compound & symmetry & system & functional & remark & result \\
\hline
MnRh$_5$Se$_8$ & I$\bar{4}$m2 & iridium substituting for rhodium ($\mathrm{Ir_{Rh}}$) (4-fold site), on 1 of 10 sublattice sites & PBEsol+DMFT & - & largest lasting moment of a d shell in the paramagnet 3.758 μB; largest instantaneous moment of a d shell 3.900 μB \\
B2 MnPd & - & ε$_{biax}$ = +1.2% in the (001) plane & PBEsol+DMFT & not the ground state & largest lasting moment of a d shell in the paramagnet 3.928 μB; largest instantaneous moment of a d shell 4.011 μB \\
Nb$_3$Te$_4$ & P6$_3$/m & - & PBEsol+DMFT & - & largest lasting moment of a d shell in the paramagnet 0.136 μB; largest instantaneous moment of a d shell 1.727 μB; mass enhancement of the quasiparticles 1.117 \\
CrAu$_2$Ni & I$\bar{4}$m2 & - & PBEsol+DMFT & - & largest lasting moment of a d shell in the paramagnet 4.133 μB; largest instantaneous moment of a d shell 4.251 μB \\
Co11Pb5 & Pm-3m & - & PBEsol+DMFT & - & largest lasting moment of a d shell in the paramagnet 1.825 μB; largest instantaneous moment of a d shell 1.948 μB \\
RuGa$_2$Al$_6$ & P$\bar{6}$2m & - & PBEsol+DMFT & - & largest lasting moment of a d shell in the paramagnet 0.054 μB; largest instantaneous moment of a d shell 1.371 μB; mass enhancement of the quasiparticles 1.026 \\
Ta$_3$V$_3$Pt$_2$ & R32 & - & PBEsol+DMFT & - & largest lasting moment of a d shell in the paramagnet 0.451 μB; largest instantaneous moment of a d shell 1.914 μB; mass enhancement of the quasiparticles 1.312 \\
FeSn2 & I4/mcm & +3% shear strain between [100] and [001] & PBEsol+DMFT & - & largest lasting moment of a d shell in the paramagnet 1.172 μB; largest instantaneous moment of a d shell 2.003 μB; mass enhancement of the quasiparticles 3.140 \\
MnN2Se2 & P-3m1 & - & PBEsol+DMFT & - & largest lasting moment of a d shell in the paramagnet 3.362 μB; largest instantaneous moment of a d shell 3.577 μB \\
Mn$_5$Ni & P$\bar{6}$2m & - & PBEsol+DMFT & - & largest lasting moment of a d shell in the paramagnet 0.526 μB; largest instantaneous moment of a d shell 2.108 μB; mass enhancement of the quasiparticles 1.588 \\
ZrNbRuC & P-6m2 & W substituting for Nb, 1 in 8 & PBEsol+DMFT & - & largest lasting moment of a d shell in the paramagnet 0.097 μB; largest instantaneous moment of a d shell 1.674 μB \\
Fe$_2$CoNi$_3$ & P2/m & - & PBEsol+DMFT & - & largest lasting moment of a d shell in the paramagnet 2.327 μB; largest instantaneous moment of a d shell 2.638 μB \\
RbCuCoTe$_2$ & I$\bar{4}$m2 & - & PBEsol+DMFT & - & largest lasting moment of a d shell in the paramagnet 2.837 μB; largest instantaneous moment of a d shell 2.876 μB \\
MoNbS2Se2 & Amm2 & - & PBEsol+DMFT & - & largest lasting moment of a d shell in the paramagnet 0.247 μB; largest instantaneous moment of a d shell 1.692 μB; mass enhancement of the quasiparticles 1.144 \\
VFe$_2$Pd$_6$ & Fmmm & - & PBEsol+DMFT & - & largest lasting moment of a d shell in the paramagnet 2.693 μB; largest instantaneous moment of a d shell 2.869 μB \\
MoVTe4 & P-3m1 & -2% biaxial strain in the (0001) plane & PBEsol+DMFT & - & largest lasting moment of a d shell in the paramagnet 0.759 μB; largest instantaneous moment of a d shell 2.005 μB; mass enhancement of the quasiparticles 1.732 \\
MoFe$_2$GaN & P4/mmm & - & PBEsol+DMFT & - & largest lasting moment of a d shell in the paramagnet 1.569 μB; largest instantaneous moment of a d shell 2.194 μB; mass enhancement of the quasiparticles 4.142 \\
ScTiW$_4$ & F$\bar{4}$3m & - & PBEsol+DMFT & - & largest lasting moment of a d shell in the paramagnet 0.162 μB; largest instantaneous moment of a d shell 1.600 μB; mass enhancement of the quasiparticles 1.064 \\
Mn6GaGe & P-6m2 & - & PBEsol+DMFT & - & largest lasting moment of a d shell in the paramagnet 3.188 μB; largest instantaneous moment of a d shell 3.439 μB \\
Mg$_3$NbAu$_4$ & P4/mmm & ε$_{biax}$ = +1% in the (001) plane & PBEsol+DMFT & - & largest lasting moment of a d shell in the paramagnet 0.225 μB; largest instantaneous moment of a d shell 1.813 μB; mass enhancement of the quasiparticles 1.096 \\
Ni$_4$CuAgAl$_6$ & C2/m & - & PBEsol+DMFT & - & largest lasting moment of a d shell in the paramagnet 0.039 μB; largest instantaneous moment of a d shell 0.928 μB; mass enhancement of the quasiparticles 1.106 \\
1:2 ordered perovskite Ba$_3$CoTa$_2$O$_9$ & - & neutral missing barium atom ($\mathrm{V_{Ba}}$) (site 1 of 2), 30-atom host supercell & PBEsol+DMFT & - & largest lasting moment of a d shell in the paramagnet 3.732 μB; largest instantaneous moment of a d shell 3.764 μB \\
Ga2TiO5 & Cmcm & - & PBEsol+DMFT & - & largest lasting moment of a d shell in the paramagnet 0.009 μB; largest instantaneous moment of a d shell 1.163 μB \\
PtCo$_2$Ge$_2$ & P4/mbm & - & PBEsol+DMFT & - & largest lasting moment of a d shell in the paramagnet 0.200 μB; largest instantaneous moment of a d shell 1.375 μB; mass enhancement of the quasiparticles 1.398 \\